Ti8Sn (space group Cmcm) / r2SCAN+rVV10 / G 44 GPa / Young's modulus (Y) 117 GPa
Rb2K2CdAs2 (space group R-3m) / r2SCAN+rVV10 / G 6.7 GPa / Young's modulus (Y) 17.7 GPa / Poisson ratio (ν) 0.32 / density ρ 3.04 g/cm^3 / bulk modulus 16.1 GPa / elastic anisotropy index Aᵁ 1.6
hexagonal Al1 I3 O9 (space group P6_3) / r2SCAN meta-GGA / G 24 GPa / Young's modulus (Y) 61 GPa
Li7SbTe2 (space group Imm2) / r2SCAN meta-GGA / G 21 GPa / Young's modulus (Y) 51 GPa
monoclinic As2 P1 S1 Sc4 (space group P2/m) / r2SCAN meta-GGA / G 68.3 GPa / Young's modulus (Y) 166 GPa / Poisson ratio (ν) 0.22 / density ρ 4.21 g/cm^3 / bulk modulus 97.7 GPa / elastic anisotropy index Aᵁ 0.30
Sc2TeS2 (space group R-3m) / r2SCAN meta-GGA / G 15 GPa / Young's modulus (Y) 37 GPa
monoclinic In2 La1 Ni2 (space group C2/m) / r2SCAN meta-GGA / G 32 GPa / Young's modulus (Y) 85 GPa
Co3Ga2Ge2 (space group Immm) / r2SCAN meta-GGA / G 76 GPa / Young's modulus (Y) 196 GPa